DFT results

We ran DFT-r2SCAN on tetragonal AgNiTe in P4/nmm and found that its real part of the dielectric function at 633 nm is 8.6 and its optical dielectric constant (imaginary part, 633 nm) is 7.3. When tetragonal Ba2PtGaAl2 in P4mm is calculated with DFT-r2SCAN, the Im ε_inter at ħω = 0.5 eV is 43, the Im ε_inter at ħω = 0.75 eV is 27, the Im ε_inter at ħω = 1 eV is 20, the Im ε_inter at ħω = 1.25 eV is 24, the Im ε_inter at ħω = 1.5 eV is 25 and the Im ε_inter at ħω = 2 eV is 17. When a Mn_Hf center in monoclinic Hf3O3N2 in Cm (site 2a at 0.73 0 0.88) is calculated with r²SCAN with HSE06 band edges, the emission linewidth at 300 K for hole capture by the -2 charge state is 0.61 eV. When rhombohedral Ba3Ru2OsO9 in R-3m is calculated with DFT-r2SCAN, the distance between the nearest osmium and oxygen atoms is 1.98 Å, the distance between the nearest ruthenium and oxygen atoms is 1.99 Å and the distance between the nearest barium and oxygen atoms is 2.90 Å. When cubic Au2TiAl in Fm-3m is calculated with DFT-r2SCAN, the D(EF) with spin-orbit interaction is 0.44 per eV per atom. We ran HSE06+D3(BJ) on HfZrSe10 in Amm2 (remark: doubtful: it includes the strain energy of another functional's geometry) and found that its ZrSe5–HfSe5 mixing energy (Cmcm endmembers as reference) is 0.005 meV atom⁻¹. When orthorhombic PF3 in Ama2 is calculated with rVV10 (remark: without LO-TO splitting), the highest Γ-point phonon frequency is 775 cm-1. When conduction electrons in monoclinic RuAsTe in P2_1/c is calculated with HSE06+SOC, the S at carrier concentration 1e+18 cm⁻³ and T = 300 K is -537 uV/K, the S at carrier concentration 1e+19 cm⁻³ and T = 300 K is -344 uV/K, the S at carrier concentration 1e+20 cm⁻³ and T = 300 K is -187 uV/K and the S at carrier concentration 1e+21 cm⁻³ and T = 300 K is -82 uV/K. When monoclinic LaAsO in P2_1/m is calculated with DFT-r2SCAN, the real part of the dielectric function at 633 nm is 5.4 and the optical dielectric constant (imaginary part, 633 nm) is 1.3. When tetragonal Sr2Ca2SbAsO in I4mm is calculated with r²SCAN+rVV10, the calculated band gap is 1.29 eV. We ran r²SCAN+U on CaNpTiO6 in P-31c and found that its energy above the convex hull is 38 meV atom⁻¹ and its density is 5.71 g/cc. When a film of ZrAs on 4H-SiC(000-1) is calculated with r²SCAN with HSE06 band edges (remark: this method failed its lab check), the n-SBH is 1.18 eV and the p-SBH is 1.95 eV.